strontium palladium phosphide (Sr5PdP) [#11] / r²SCAN+rVV10 / theoretical layer band gap: 0.00 eV